[HSE06 hybrid DFT] Li3Zn [P-6m2]: calculated Eg = 0.00 eV
[r2SCAN meta-GGA] Hf4InC2Bi [P-6m2]: calculated Eg = 0.00 eV
[HSE06 hybrid DFT] SmCoSb2 [P4/nmm] (remark: 4f levels left out): calculated Eg = 0.00 eV
[HSE06 hybrid DFT] C14H12Br2N8O4Pd [P-1]: calculated Eg = 2.69 eV